Compound & Symmetry & Case & Functional & Remark & Trap level E$_t$ − E$_v$ (2+/3+) [eV] & Trap depth E$_c$ − E$_t$ (2+/3+) [eV] & Trap level E$_t$ − E$_v$ (1+/2+) [eV] & Trap depth E$_c$ − E$_t$ (1+/2+) [eV] \\
\hline
orthorhombic ZnCd$_3$O$_4$ & No. 31 & manganese atom occupying a zinc lattice site & r²SCAN with HSE06 band edges & further charges may be stable; Its formation energy is below zero at every Fermi level, so either the crystal takes up this defect in bulk, or a competing phase that would limit it isn't listed & 0.53 & 0.77 & 1.00 & 0.30 \\